Li2PmYS4 (space group P2/m) by DFT (r2SCAN) → hole effective mass perpendicular to the bc plane 0.45 m₀, m_h* along c 2.3 m₀, b-axis hole effective mass 2.3 m₀